Calculations on NaCdAsO4 (I-4) with SevenNet-l3i5 (machine-learned potential) yield a unit cell volume of 241.7 Å³ and a number of formula units Z of 2. Calculations on Li3(SO4)I (P63mc, #186) with r2SCAN meta-GGA yield a conventional cell volume of 259.0 Å³ and a number of formula units Z of 2. Calculations on BaBiSnF7 (P-1, #2) with r2SCAN meta-GGA yield a volume of the unit cell (40 atoms) of 667.6 Å³. Calculations on RaFe2(P2O7)2 (P-1, #2) with r2SCAN+U yield a volume of the conventional unit cell of 290.4 Å³ and a number of atoms in the cell of 21. With r2SCAN meta-GGA, we obtain for PdPtSe2 (Pmna, #53) a volume of the unit cell (8 atoms) of 174.1 Å³. With r2SCAN meta-GGA, we obtain for GaAlP2 (P-4m2, #115) a volume of the conventional unit cell of 82.32 Å³ and a number of formula units Z of 1. Calculations on CSi13 (R3, #146) with GFN1-xTB (tight binding) yield a unit cell volume (hexagonal axes, 42 atoms) of 840.6 Å³. Calculations on Ni4MgSb (C2/m) with r2SCAN+rVV10 yield a volume of the unit cell of 152.8 Å³, a number of atoms in the cell of 12 and a volume per atom of 12.74 Å³.